monoclinic VSI (space group No. 12), transition: either by HSE06 fit to orders => mean-field magnetic transition temperature from exchange constants fitted to HSE06 energies of spin configurations 832 K, HSE06 Weiss constant from a fit to ordered spin states 832 K, magnon bandwidth from HSE06 energy mapping 350 meV